First-principles data

When BaTiSi3O9 [P-6c2] is calculated with DFT-PBE, the conventional cell volume (28 atoms) is 385.3 Å³.
We ran DFT (LDA) on C6H2F4 [P21/c] and found that its conventional cell volume is 240.2 Å³ and its number of formula units Z is 2.
We ran DFT-r2SCAN on Ca$_5$N$_2$S$_2$ [#12] and found that its cell volume V is 371.6 Å³, its number of atoms in the cell is 18 and its volume per atom is 20.65 Å³.
When CaBa3O8 [R-3] is calculated with SevenNet-l3i5 (machine-learned potential), the conventional cell volume (hexagonal axes) is 631.4 Å³ and the number of atoms in the cell is 36.
When RbNa$_2$Au$_3$BiP [#160] is calculated with SevenNet-0 (machine-learned potential) (remark: doubtful: it relaxed to a cell whose proportions differ from the given one's by over 8%), the conventional cell volume (hexagonal axes) is 680.9 Å³ and the number of formula units Z is 3.
We ran optB86b-vdW on defect chalcopyrite HgGa2Se4 [I-4] and found that its unit-cell volume (14 atoms) is 363.0 Å³ and its volume per atom is 25.93 Å³.
We ran DFT-r2SCAN on Ni$_6$SbTe$_2$ [#107] and found that its volume of the unit cell (Z = 2) is 272.7 Å³ and its volume per atom is 15.15 Å³.
We ran DFT-PBEsol on the Rh-Cd compound Rh$_5$Cd [#123] and found that its volume of the unit cell (Z = 1) is 85.72 Å³.